Computed values

At the PBEsol, with the gap widened to HSE06's level, zinc-blende magnesium telluride shows an ion-clamped dielectric constant (E_g increased to the HSE06 value) of 5.0 and a static dielectric constant with the band gap corrected to the HSE06 value of 7.1.

According to PBEsol, with the gap widened to HSE06's, AsK2S3 (#12) has an ion-clamped dielectric constant (E_g increased to the HSE06 value) of 3.3 and a static dielectric constant with the band gap corrected to the HSE06 value of 6.0.

According to PBEsol, with the gap widened to HSE06's, 3R-moly disulfide (carriers: holes) has an ion-clamped dielectric constant (E_g increased to the HSE06 value) of 11.7 and a static dielectric constant with the band gap corrected to the HSE06 value of 11.9.